First-principles data

compound, symmetry, case, functional, theoretical height of the onset of absorption above the band gap [eV], refractive index at 589 nm, birefringence at 589 nm
AlTa2O6, Cmmm, "gap: HSE06, wavelength: 589, thickness: 500", "an independent-particle absorption spectrum (r²SCAN, shifted to HSE06's gap)", 0.11, 1.95, 0.404